Calculations on the CaO (100)/GaBO₃ (101̄4) heterojunction with r2SCAN+rVV10 with HSE06 band edges yield a VBO (CaO relative to GaBO₃) of 2.96 eV and a CBO (CaO relative to GaBO₃) of 1.96 eV.
Calculations on PtCuAu₁₄ (Amm2, orthorhombic) with DFT-r2SCAN yield a N(EF) of 0.36 per eV per atom.
With DFT-r2SCAN, we obtain for Rb₂ThF₆ (P6̄2m, hexagonal) (evaluated at temperature T = 300 K) a phonon frequency at 50% of cumulative κ_lat (grain size 100 nm) of 60 1/cm and a phonon frequency at 90% of cumulative κ_lat (grain size 100 nm) of 226 1/cm.
With DFT-r2SCAN, we obtain for Ba3SnRuO7 (I4mm) a ΔEf of -2.36 eV/atom.
Calculations on MnIn (P6/mmm, hexagonal) with PBEsol+DMFT yield a largest long-lived d-shell local moment in the paramagnetic state of 3.431 Bohr magnetons and a maximum equal-time d-shell moment of 3.596 Bohr magnetons.
With DFT-r2SCAN, we obtain for AuTaS₃ (Pnma, orthorhombic) a mean Au Bader volume of 22.0 Å^3, a mean Ta Bader volume of 12.0 Å^3 and a mean S Bader volume of 24.6 Å^3.
With GFN1-xTB (tight binding), we obtain for Al4PAs2Sb (I-42m) (+3% uniaxial strain along [100]) (remark: without LO-TO splitting) a top zone-centre optical mode of 408 1/cm.
With r2SCAN+rVV10, we obtain for NpO₂I (P2₁/m, monoclinic) a distance between the nearest neptunium and oxygen atoms of 2.03 Å and a distance between the nearest neptunium and iodine atoms of 3.15 Å.
With a learned potential, on a structure that the potential relaxed and DFT didn't, we obtain for Cu₃Re₄O₃₆H₃₆ (P1̄, triclinic) an equilibrium volume V0 from ML force field relaxation only (no DFT relaxation) of 10.48 A^3/atom, a MLIP formation energy (MLIP-relaxed structure, no DFT relaxation) of -1.153 eV/atom and an energy relative to competing phases from a machine-learning potential, on a geometry optimized with the potential but not with DFT of 42 meV/atom.
With DFT-HSE06, we obtain for Au(Pb) (site 2 of 2) in ordered PbZr₀.₅Ti₀.₅O₃ (R3m, rhombohedral) (on 1 of 8 sublattice sites) a computed ε(lowest unoccupied) − ε(highest occupied) of 1.807 eV, a total spin magnetic moment of the cell of 1 Bohr magnetons and a largest local spin magnetic moment μ_spin of 0.421 Bohr magnetons.
Calculations on Sr₂Cu₂US₅ (C2/m, monoclinic) with DFT-r2SCAN yield a spontaneous magnetization of 0.11 T.
With r2SCAN+rVV10, we obtain for the (010) Cs₂Ge₂Se₅ surface (C2/c, monoclinic) (Se-terminated, with 2 Se beneath, from the bulk band edges) a surface ionisation energy of 5.12 eV.
Calculations on gadolinium-155 Mössbauer spectra of LiGdOS (P4/nmm, tetragonal) with DFT-r2SCAN yield a Gd isomer shift relative to the SmPd₃ source of 0.51 mm/s, a gadolinium nuclear quadrupole coupling e²Qq of 6.15 mm/s, an electric field gradient Vzz at Gd of 14.0 ×10²¹ V/m² and an EFG asymmetry parameter η at the Gd site of 0.00.
Calculations on a-Hf₀.₈Zn₀.₂O₁.₈ deposited on GaN with r2SCAN with hybrid band edges (remark: a learned potential made the glass; this method failed a lab check: barrier for electrons) yield a conduction band offset (Hf₀.₈Zn₀.₂O₁.₈ relative to GaN) of 1.799 eV.
Calculations on C8H5N5 (P-1) with r2SCAN+rVV10 yield a pressure derivative of the band gap of -58.0 meV/GPa, a computed band gap volume deformation potential of 0.74 eV, a computed derivative of the smallest direct gap with respect to ln V of 0.66 eV and a bulk modulus of elasticity of 12.7 GPa.
Calculations on cobalt-boron glass (90 at.% Co and 10 at.% B) with DFT-r2SCAN (remark: a learned potential made the glass; some cells are partly ordered) yield a density d of 8.67 g/cm3.